DFT results

r2SCAN predicts that copper thiophosphate (Cu3PS4) (I-42m) has an isochoric heat capacity CV at T = 50 K of 48.0 J/(mol K), an isochoric heat capacity CV at T = 100 K of 99.2 J/(mol K), an isochoric heat capacity CV at T = 200 K of 155.2 J/(mol K), an isochoric heat capacity CV at T = 298 K of 176.8 J/(mol K), an isochoric heat capacity CV at T = 600 K of 192.8 J/(mol K) and an isochoric heat capacity CV at T = 1000 K of 197.6 J/(mol K).

r2SCAN gives BaCd2Ge2 (I4/mmm) an isochoric heat capacity CV at T = 50 K of 65.5 J/(mol K), an isochoric heat capacity CV at T = 100 K of 102.0 J/(mol K), an isochoric heat capacity CV at T = 200 K of 118.0 J/(mol K), an isochoric heat capacity CV at T = 298 K of 121.5 J/(mol K), an isochoric heat capacity CV at T = 600 K of 124.0 J/(mol K) and an isochoric heat capacity CV at T = 1000 K of 124.5 J/(mol K).

r2SCAN+rVV10 predicts that Hg3BeTe4 (I-42m) has an isochoric heat capacity CV at T = 50 K of 104.8 J/(mol K), an isochoric heat capacity CV at T = 100 K of 151.2 J/(mol K), an isochoric heat capacity CV at T = 200 K of 180.0 J/(mol K), an isochoric heat capacity CV at T = 298 K of 189.6 J/(mol K), an isochoric heat capacity CV at T = 600 K of 196.8 J/(mol K) and an isochoric heat capacity CV at T = 1000 K of 198.4 J/(mol K).

r2SCAN+U gives congolite (iron chlorine boracite) (Fe3B7O13Cl) an isochoric heat capacity CV at T = 50 K of 31 J/(mol K), an isochoric heat capacity CV at T = 100 K of 103 J/(mol K), an isochoric heat capacity CV at T = 200 K of 228 J/(mol K), an isochoric heat capacity CV at T = 298 K of 326 J/(mol K), an isochoric heat capacity CV at T = 600 K of 487 J/(mol K) and an isochoric heat capacity CV at T = 1000 K of 552 J/(mol K).

r2SCAN+rVV10 gives C4H4BrN2NaO3 (C2/c) an isochoric heat capacity CV at T = 50 K of 50 J/(mol K), an isochoric heat capacity CV at T = 100 K of 93 J/(mol K), an isochoric heat capacity CV at T = 200 K of 142 J/(mol K), an isochoric heat capacity CV at T = 298 K of 180 J/(mol K), an isochoric heat capacity CV at T = 600 K of 260 J/(mol K) and an isochoric heat capacity CV at T = 1000 K of 310 J/(mol K).

r2SCAN predicts that RhZn (Pm-3m) has an isochoric heat capacity CV at T = 50 K of 12.6 J/(mol K), an isochoric heat capacity CV at T = 100 K of 31.2 J/(mol K), an isochoric heat capacity CV at T = 200 K of 43.8 J/(mol K), an isochoric heat capacity CV at T = 298 K of 47.0 J/(mol K), an isochoric heat capacity CV at T = 600 K of 49.2 J/(mol K) and an isochoric heat capacity CV at T = 1000 K of 49.6 J/(mol K).

r2SCAN gives Dy3WO6(BO3) (P63) an isochoric heat capacity CV at T = 50 K of 46 J/(mol K), an isochoric heat capacity CV at T = 100 K of 112 J/(mol K), an isochoric heat capacity CV at T = 200 K of 200 J/(mol K), an isochoric heat capacity CV at T = 298 K of 252 J/(mol K), an isochoric heat capacity CV at T = 600 K of 314 J/(mol K) and an isochoric heat capacity CV at T = 1000 K of 335 J/(mol K).

r2SCAN gives AgCuHgGeS4 (I-4) an isochoric heat capacity CV at T = 50 K of 68.8 J/(mol K), an isochoric heat capacity CV at T = 100 K of 118.4 J/(mol K), an isochoric heat capacity CV at T = 200 K of 167.2 J/(mol K), an isochoric heat capacity CV at T = 298 K of 183.2 J/(mol K), an isochoric heat capacity CV at T = 600 K of 195.2 J/(mol K) and an isochoric heat capacity CV at T = 1000 K of 197.6 J/(mol K).

r2SCAN gives Cu2Ga2TeSe3 (C2) an isochoric heat capacity CV at T = 50 K of 70.4 J/(mol K), an isochoric heat capacity CV at T = 100 K of 136.0 J/(mol K), an isochoric heat capacity CV at T = 200 K of 179.2 J/(mol K), an isochoric heat capacity CV at T = 298 K of 189.6 J/(mol K), an isochoric heat capacity CV at T = 600 K of 196.8 J/(mol K) and an isochoric heat capacity CV at T = 1000 K of 198.4 J/(mol K).

r2SCAN+U predicts that monoclinic lutetium nickelate (LuNiO3) has an isochoric heat capacity CV at T = 50 K of 14.0 J/(mol K), an isochoric heat capacity CV at T = 100 K of 37.0 J/(mol K), an isochoric heat capacity CV at T = 200 K of 76.0 J/(mol K), an isochoric heat capacity CV at T = 298 K of 97.0 J/(mol K), an isochoric heat capacity CV at T = 600 K of 116.5 J/(mol K) and an isochoric heat capacity CV at T = 1000 K of 121.5 J/(mol K).

r2SCAN predicts that Cs2PtC2 (P-3m1) has an isochoric heat capacity CV at T = 50 K of 58.0 J/(mol K), an isochoric heat capacity CV at T = 100 K of 76.5 J/(mol K), an isochoric heat capacity CV at T = 200 K of 95.0 J/(mol K), an isochoric heat capacity CV at T = 298 K of 104.0 J/(mol K), an isochoric heat capacity CV at T = 600 K of 114.5 J/(mol K) and an isochoric heat capacity CV at T = 1000 K of 120.0 J/(mol K).

r2SCAN gives BaCa2O3 (P-3m1) an isochoric heat capacity CV at T = 50 K of 23.4 J/(mol K), an isochoric heat capacity CV at T = 100 K of 67.2 J/(mol K), an isochoric heat capacity CV at T = 200 K of 115.2 J/(mol K), an isochoric heat capacity CV at T = 298 K of 132.0 J/(mol K), an isochoric heat capacity CV at T = 600 K of 145.2 J/(mol K) and an isochoric heat capacity CV at T = 1000 K of 148.2 J/(mol K).

r2SCAN gives PdInF6 (P-1) an isochoric heat capacity CV at T = 50 K of 36.8 J/(mol K), an isochoric heat capacity CV at T = 100 K of 87.2 J/(mol K), an isochoric heat capacity CV at T = 200 K of 144.0 J/(mol K), an isochoric heat capacity CV at T = 298 K of 168.8 J/(mol K), an isochoric heat capacity CV at T = 600 K of 190.4 J/(mol K) and an isochoric heat capacity CV at T = 1000 K of 196.0 J/(mol K).

r2SCAN gives Cs3AlGe2O7 (C2/c) an isochoric heat capacity CV at T = 50 K of 88 J/(mol K), an isochoric heat capacity CV at T = 100 K of 147 J/(mol K), an isochoric heat capacity CV at T = 200 K of 212 J/(mol K), an isochoric heat capacity CV at T = 298 K of 251 J/(mol K), an isochoric heat capacity CV at T = 600 K of 299 J/(mol K) and an isochoric heat capacity CV at T = 1000 K of 315 J/(mol K).

r2SCAN+rVV10 gives dicalcium nitride (Ca2N) (R-3m) an isochoric heat capacity CV at T = 50 K of 9.9 J/(mol K), an isochoric heat capacity CV at T = 100 K of 31.5 J/(mol K), an isochoric heat capacity CV at T = 200 K of 56.4 J/(mol K), an isochoric heat capacity CV at T = 298 K of 65.1 J/(mol K), an isochoric heat capacity CV at T = 600 K of 72.3 J/(mol K) and an isochoric heat capacity CV at T = 1000 K of 73.8 J/(mol K).

r2SCAN predicts that NbGe2 (P6422) has an isochoric heat capacity CV at T = 50 K of 15.6 J/(mol K), an isochoric heat capacity CV at T = 100 K of 44.7 J/(mol K), an isochoric heat capacity CV at T = 200 K of 65.1 J/(mol K), an isochoric heat capacity CV at T = 298 K of 70.2 J/(mol K), an isochoric heat capacity CV at T = 600 K of 73.5 J/(mol K) and an isochoric heat capacity CV at T = 1000 K of 74.4 J/(mol K).